With DFT (r2SCAN), we obtain for Na2Pd(NO2)4 [Pna21, #33] an average electron effective mass of 4.30 m0.

Calculations on 3C-aluminum nitride with DFT (r2SCAN) yield an average electron effective mass of 0.38 m0.

Calculations on Cs2Pb(CO3)2 [R-3m, #166] with DFT (r2SCAN) yield an average electron effective mass of 0.75 m0.

With r2SCAN+U, we obtain for AgZnCoF6 [Cc, #9] an average electron effective mass of 37.00 m0.

Calculations on Li4Ra3As4 [Immm, #71] with r2SCAN+rVV10 yield an average electron effective mass of 0.42 m0.

With r2SCAN+rVV10, we obtain for Tl2InSbCl6 [R3] an average electron effective mass of 1.30 m0.

With optB88-vdW, we obtain for Cs2AuH5 [I4mm] (-3% biaxial strain in the (001) plane, other dimensions held) an average electron effective mass of 0.64 m0.

Calculations on potassium astatide (KAt) [Fm-3m, #225] with r2SCAN+rVV10 yield an average electron effective mass of 0.28 m0.

With DFT-PBEsol, we obtain for ordered MgGeP1.5As0.5 [C2, #5] (remark: doubtful) an average electron effective mass of 0.35 m0.

With hybrid DFT (HSE06), we obtain for In2B3N5 [I-4m2] (at 4 GPa) an average electron effective mass of 0.31 m0.

Calculations on ZnH2Se2O8 [P21/c, #14] with DFT (r2SCAN) yield an average electron effective mass of 0.55 m0.

Calculations on MgMnZrS4 [Imma, #74] with DFT (r2SCAN) yield an average electron effective mass of 0.61 m0.